DFT results

Task: estimate the r2SCAN result for OsZrTe (F-43m).
Answer: conventional cell volume (Z = 4) 253.3 Å³